Computed values

| Crystal | Symmetry | Case | Method | Computed bandgap [eV] | experiment |
|---|---|---|---|---|---|
| FeIr3Zn2 | Cmmm | (010) surface, 19.0 Å film | DFT-HSE06 | 0.0 | - |
| Hf-Rh-Ni-Zn compound HfRhNiZn | No. 119 | (100) surface, 6.0 Å slab | DFT-HSE06 | 0.0 | - |
| Hf5TiO12 | P1 | - | DFT-HSE06 | 5.4 | - |
| MoH5C9O3F3 | No. 1 | - | DFT-HSE06 | 4.1 | - |
| α-lead(II) oxide | - | uniaxial [001] strain of -3% | DD-PBE0 | 1.9 | unstrained PbO (litharge (α, tetragonal), P4/nmm): band gap 1.9 eV |
| Gd7Ti8O26 | P1 | - | DFT-HSE06 | 2.1 | - |
| scandium indium nitride (Sc2InN2) | No. 160 | without spin polarization | DFT-r2SCAN | 0.0 | - |
| Ce3GeN | Pm-3m | - | DFT-HSE06 | 0.0 | - |